Calculated properties

formula & symmetry & case & method & result \\
\hline
MnSbSn & Fmmm, no. 69 & 119Sn nuclear gamma resonance (NGR) spectrum & r2SCAN meta-GGA & isomer shift against CaSnO3 or SnO2 (Sn) 2.46 mm/s; quadrupole splitting (Sn) 1.17 mm/s; field gradient Vzz (Sn) -14.1 ×10²¹ V/m²; field gradient's asymmetry (Sn) 0.10 \\
Gd$_{3}$Os & Pnma, no. 62 & - & r2SCAN meta-GGA & bulk modulus 62 GPa \\